First-principles data

| crystal | symmetry | theory | result |
|---|---|---|---|
| rhombohedral PtS$_2$ | R-3m, rhombohedral | r²SCAN+rVV10 | unit-cell volume (hexagonal axes) 178.7 Å³; number of formula units Z 3 |
| rhombohedral LuK$_3$Cl$_6$ | R-3c, rhombohedral | PBE | unit-cell volume (hexagonal axes) 1971 Å³; number of atoms in the cell 60; volume per atom 32.85 Å³ |
| rhombohedral MgGaInO$_4$ | R3m, rhombohedral | PBEsol | unit-cell volume (hexagonal axes, 21 atoms) 245.0 Å³ |
| orthorhombic PdCoNb | Imm2, orthorhombic | vdW-DF3-opt2 | unit-cell volume (Z = 2) 86.27 Å³ |
| Ca2AlNbO6 | P21/c | r²SCAN0 | unit-cell volume (Z = 2) 217.6 Å³ |
| monoclinic In$_6$NP$_3$As$_2$ | Cm, monoclinic | PET-MAD-S 1.6 (machine-learned potential) | unit-cell volume 590.6 Å³; number of atoms in the cell 24; volume per atom 24.61 Å³ |
| rhombohedral Ga$_2$CdLi$_8$ | R-3m, rhombohedral | r2SCAN | unit-cell volume (hexagonal axes) 546.8 Å³; number of atoms in the cell 33 |
| tetragonal V$_2$NdBaO$_6$ | P4/mmm, tetragonal | PBE | unit-cell volume (10 atoms) 120.3 Å³ |
| Bi2Te2Se | C2/m | GFN1-xTB (tight binding) | unit-cell volume (10 atoms) 284.3 Å³ |
| MoCo | Pmma | SevenNet-0 (machine-learned potential) | unit-cell volume (Z = 2) 51.64 Å³; volume per atom 12.91 Å³ |
| monoclinic In$_4$Bi$_2$S$_9$ | P2$_1$/m, monoclinic | r²SCAN+rVV10 | unit-cell volume 704.4 Å³; number of formula units Z 2 |
| hexagonal Ni$_7$Co | P-6m2, hexagonal | PBEsol | unit-cell volume (8 atoms) 83.17 Å³ |